crystal	space group	system	method	remark	result
C6H4Br2O2Se	Pc	at 2 GPa	rVV10	-	lowest q = 0 optical phonon frequency ν_opt (minus sign if imaginary) 32.07 cm⁻¹
Fr2RbEuCl6	R-3m	-	r²SCAN+rVV10	-	unsigned on-site spin magnetic moment (Eu, w/ SOC) 6.07 μB; total spin moment M_spin with spin–orbit coupling (SOC) 5.98 μB per formula unit
beta-Ga₂O₃	C2/m	oxygen-site carbon neighboring gallium-site tin (CO–SnGa)	r²SCAN	C_O–Sn_Ga(+5) may not be converged	E_bind (C_O•••• + Sn_Ga• -> (C_O-Sn_Ga)•••••, > 0 is attractive) -0.97 eV
Pd4InGaAl4	C2/m	at 6 GPa	GGA-PBEsol	-	lowest q = 0 optical phonon frequency ν_opt (minus sign if imaginary) 57.61 cm⁻¹